Calculated properties

Formula	Symmetry	Method	Result
tungsten dioxide	No. 194	rev-vdW-DF2	volume of the unit cell (6 atoms) 69.73 Å³
Mg9Hg8Br18	No. 162	DFT-r2SCAN	unit cell volume 1034 Å³; number of atoms in the cell 35
LaEuScZrO6	No. 4	DFT-r2SCAN	conventional cell volume (Z = 2) 270.8 Å³; volume per atom 13.54 Å³
Ruddlesden–Popper Sr3Ti2O7	No. 139	DFT-PBE	unit cell volume 317.9 Å³; number of atoms in the cell 24